Calculated properties

PBEsol run on NiAuSn in I4/mmm, -1.5% uniaxial strain along [100] finished: lowest q = 0 optical phonon frequency ν_opt (minus sign if imaginary) = 60.57 cm^-1